AgC2N3(11-20) surface (P3121) by r2SCAN+rVV10 => E_surf 0.23 J/m²
SbTe(0001) surface (P-3m1), Te-terminated, with Sb, Te, Sb, Te and Sb beneath by r2SCAN+rVV10 => E_surf 0.16 J/m²
Sc2SiS (R-3m), (11-20) surface, 9.2 Å film by PBEsol => E_surf 1.51 J/m²
orthorhombic Na2CrO4 (Cmcm), (010) surface, no spin by r2SCAN => E_surf 0.33 J/m²
MnNi7(110) surface (Fm-3m) by r2SCAN => E_surf 2.43 J/m²
Ba2MnO3(10-1) surface (C2/c) by r2SCAN => E_surf 0.64 J/m²
Ga2Te3 (Cc), (021) surface by r2SCAN+rVV10 => E_surf 0.49 J/m²
alpha-SnS(011) surface (Pnma), S-terminated, with Sn beneath by r2SCAN+rVV10 => E_surf 0.50 J/m²